DFT results

Lu2GeO5 (space group Pnma), at 600 K / r2SCAN / lattice contribution to the thermal conductivity along a within one grain of size 100 nm 2.4 W/m·K / phonon thermal conductivity in the b direction inside one 100 nm grain 4.3 W/m·K / c-axis lattice thermal conductivity of a single 100 nm grain 2.6 W/m·K